{"compound": "YbRh6P4", "space_group": "P-6", "method": "r²SCAN", "average Bader volume of Yb [Å³]": 13.7, "average Bader volume of Rh [Å³]": 14.8, "average Bader volume of P [Å³]": 13.5}
{"compound": "orthorhombic Y2Sc5Ir3", "space_group": "Cmc21, no. 36", "method": "r²SCAN", "average Bader volume of Y [Å³]": 17.0, "average Bader volume of Sc [Å³]": 12.6, "average Bader volume of Ir [Å³]": 38.9}
{"compound": "tetragonal ScCr2Al4", "space_group": "I4/mmm, no. 139", "method": "r²SCAN", "average Bader volume of Sc [Å³]": 12.1, "average Bader volume of Cr [Å³]": 15.5, "average Bader volume of Al [Å³]": 17.3}
{"compound": "orthorhombic CeNiC2", "space_group": "Amm2, no. 38", "method": "r²SCAN", "average Bader volume of Ce [Å³]": 18.6, "average Bader volume of Ni [Å³]": 12.6, "average Bader volume of C [Å³]": 10.7}
{"compound": "monoclinic C4H16CoN11O3", "space_group": "C2/c, no. 15", "method": "r2SCAN+rVV10", "average Bader volume of Co [Å³]": 7.7, "average Bader volume of C [Å³]": 7.9, "average Bader volume of O [Å³]": 15.1, "average Bader volume of N [Å³]": 11.7, "average Bader volume of H [Å³]": 4.6}
{"compound": "orthorhombic NiAu14Sn", "space_group": "Amm2, no. 38", "method": "r²SCAN", "average Bader volume of Ni [Å³]": 12.4, "average Bader volume of Au [Å³]": 17.8, "average Bader volume of Sn [Å³]": 16.2}
{"compound": "Heusler Ru2TiSn", "method": "r²SCAN", "average Bader volume of Ru [Å³]": 18.2, "average Bader volume of Ti [Å³]": 9.3, "average Bader volume of Sn [Å³]": 15.4}
{"compound": "cubic TbMgCo4", "space_group": "F-43m, no. 216", "method": "r²SCAN", "average Bader volume of Tb [Å³]": 15.9, "average Bader volume of Mg [Å³]": 5.9, "average Bader volume of Co [Å³]": 16.1}
{"compound": "monoclinic Mg5In", "space_group": "Cm, no. 8", "method": "r²SCAN", "average Bader volume of Mg [Å³]": 18.2, "average Bader volume of In [Å³]": 44.4}
{"compound": "monoclinic Rb2SnCl4F2", "space_group": "C2/m, no. 12", "method": "r2SCAN+rVV10", "average Bader volume of Rb [Å³]": 26.6, "average Bader volume of Sn [Å³]": 11.2, "average Bader volume of Cl [Å³]": 30.1, "average Bader volume of F [Å³]": 17.1}
{"compound": "triclinic C26H20MnN10O4S2", "space_group": "P-1, no. 2", "method": "r2SCAN+rVV10", "average Bader volume of Mn [Å³]": 10.2, "average Bader volume of C [Å³]": 9.6, "average Bader volume of O [Å³]": 15.9, "average Bader volume of N [Å³]": 16.0, "average Bader volume of H [Å³]": 5.3, "average Bader volume of S [Å³]": 32.6}
{"compound": "monoclinic La2AgTe4", "space_group": "P21/m, no. 11", "method": "r2SCAN+rVV10", "average Bader volume of Ag [Å³]": 20.9, "average Bader volume of La [Å³]": 23.5, "average Bader volume of Te [Å³]": 37.8}
{"compound": "orthorhombic Mg2Pd5Bi", "space_group": "Pbam, no. 55", "method": "r²SCAN", "average Bader volume of Mg [Å³]": 5.6, "average Bader volume of Pd [Å³]": 19.9, "average Bader volume of Bi [Å³]": 21.3}
{"compound": "monoclinic Ba8IrPtAu2", "space_group": "P2/m, no. 10", "method": "r²SCAN", "average Bader volume of Ba [Å³]": 42.6, "average Bader volume of Ir [Å³]": 49.1, "average Bader volume of Pt [Å³]": 49.3, "average Bader volume of Au [Å³]": 54.0}
{"compound": "YNb2Ir2", "space_group": "I4/mmm", "method": "r²SCAN", "average Bader volume of Y [Å³]": 16.4, "average Bader volume of Nb [Å³]": 15.3, "average Bader volume of Ir [Å³]": 27.7}
{"compound": "Ti2V4C3P3", "space_group": "C2/c", "method": "r²SCAN", "average Bader volume of Ti [Å³]": 8.3, "average Bader volume of V [Å³]": 8.5, "average Bader volume of C [Å³]": 11.7, "average Bader volume of P [Å³]": 17.5}
{"compound": "monoclinic LiSrGdSe3", "space_group": "C2/m, no. 12", "method": "r2SCAN+rVV10", "average Bader volume of Li [Å³]": 4.0, "average Bader volume of Sr [Å³]": 19.5, "average Bader volume of Gd [Å³]": 17.2, "average Bader volume of Se [Å³]": 37.6}
{"compound": "orthorhombic La2Mg4FePt", "space_group": "Amm2, no. 38", "method": "r²SCAN", "average Bader volume of La [Å³]": 27.1, "average Bader volume of Mg [Å³]": 12.5, "average Bader volume of Fe [Å³]": 41.6, "average Bader volume of Pt [Å³]": 43.2}
{"compound": "nepheline (K0.25Na0.75AlSiO4)", "method": "r²SCAN", "average Bader volume of K [Å³]": 19.3, "average Bader volume of Na [Å³]": 9.2, "average Bader volume of Al [Å³]": 3.5, "average Bader volume of Si [Å³]": 2.7, "average Bader volume of O [Å³]": 18.0}
{"compound": "tetragonal CrMnAl4", "space_group": "P4/mmm, no. 123", "method": "r²SCAN", "average Bader volume of Cr [Å³]": 16.7, "average Bader volume of Mn [Å³]": 17.4, "average Bader volume of Al [Å³]": 12.6}
{"compound": "monoclinic Ag2TiTe3", "space_group": "C2/m, no. 12", "method": "r2SCAN+rVV10", "average Bader volume of Ag [Å³]": 21.2, "average Bader volume of Ti [Å³]": 11.5, "average Bader volume of Te [Å³]": 34.3}
{"compound": "Ba3In2MoO9", "space_group": "Immm", "method": "r²SCAN", "average Bader volume of Ba [Å³]": 22.3, "average Bader volume of In [Å³]": 11.1, "average Bader volume of Mo [Å³]": 8.3, "average Bader volume of O [Å³]": 13.2}
{"compound": "Ni5As4", "space_group": "C2/m", "method": "r²SCAN", "average Bader volume of Ni [Å³]": 11.1, "average Bader volume of As [Å³]": 18.6}
{"compound": "Ba2Ti5O9", "space_group": "Pmm2", "method": "r2SCAN+U", "average Bader volume of Ba [Å³]": 20.8, "average Bader volume of Ti [Å³]": 9.3, "average Bader volume of O [Å³]": 12.3}
{"compound": "In3UCl7", "space_group": "Cm", "method": "r2SCAN+U", "average Bader volume of In [Å³]": 32.5, "average Bader volume of U [Å³]": 19.0, "average Bader volume of Cl [Å³]": 32.5}
{"compound": "monoclinic Cu2C5NH4SCl", "space_group": "Pc, no. 7", "method": "r²SCAN", "average Bader volume of N [Å³]": 13.5, "average Bader volume of H [Å³]": 6.6, "average Bader volume of Cu [Å³]": 15.2, "average Bader volume of C [Å³]": 10.6, "average Bader volume of S [Å³]": 20.7, "average Bader volume of Cl [Å³]": 28.8}
{"compound": "triclinic Ca2(SO3)(SO4)", "space_group": "P-1, no. 2", "method": "r²SCAN", "average Bader volume of Ca [Å³]": 12.4, "average Bader volume of S [Å³]": 7.9, "average Bader volume of O [Å³]": 14.7}
{"compound": "monoclinic Na2CaI2Br2", "space_group": "C2/m, no. 12", "method": "r2SCAN+rVV10", "average Bader volume of Na [Å³]": 10.1, "average Bader volume of Ca [Å³]": 14.3, "average Bader volume of I [Å³]": 53.7, "average Bader volume of Br [Å³]": 43.5}
{"compound": "rhombohedral Tl3CaIn3I8", "space_group": "R-3m, no. 166", "method": "r2SCAN+rVV10", "average Bader volume of Tl [Å³]": 33.8, "average Bader volume of Ca [Å³]": 14.9, "average Bader volume of In [Å³]": 32.2, "average Bader volume of I [Å³]": 50.8}
{"compound": "monoclinic VCo2Pt6", "space_group": "C2/m, no. 12", "method": "r²SCAN", "average Bader volume of V [Å³]": 9.1, "average Bader volume of Co [Å³]": 10.2, "average Bader volume of Pt [Å³]": 16.4}
{"compound": "orthorhombic Na3PaSe4", "space_group": "Cmmm, no. 65", "method": "r2SCAN+rVV10", "average Bader volume of Na [Å³]": 9.5, "average Bader volume of Pa [Å³]": 20.1, "average Bader volume of Se [Å³]": 38.7}
{"compound": "orthorhombic RbSiH5", "space_group": "Ima2, no. 46", "method": "r²SCAN", "average Bader volume of Rb [Å³]": 27.5, "average Bader volume of Si [Å³]": 5.2, "average Bader volume of H [Å³]": 11.6}